| compound | symmetry | method | energy relative to the most stable decomposition products [meV/atom] |
|---|---|---|---|
| Au7Fe2Nb | P4/nmm, no. 129 | r2SCAN | 4 |
| In7AsP6 | Cmc21 | r²SCAN+rVV10 | 7 |